Calculated properties

[r²SCAN+rVV10] Sr2CuSi (R3m): exfoliation energy per unit area = 53.1 meV Å⁻², E_exf (no vdW term) = 45.46 meV Å⁻²
[r²SCAN+rVV10] Bi2SnTe4 (R-3m): exfoliation energy per unit area = 18.9 meV Å⁻², E_exf (no vdW term) = 4.35 meV Å⁻²
[r²SCAN+rVV10] Ca2LaCu2Ge2 (R-3m): exfoliation energy per unit area = 51.8 meV Å⁻², energy cost per atom of exfoliating a layer = 114 meV per atom, density of states D(EF) of the free-standing layer = 0.55 per eV per atom, single-layer work function Φ = 2.96 eV, M_tot (monolayer) = 1.05 μB per formula unit
[r²SCAN+rVV10] TaMoS4 (Cm): exfoliation energy per unit area = 24.1 meV Å⁻², energy cost per atom of exfoliating a layer = 74 meV per atom, ionization potential of the 2D sheet = 6.24 eV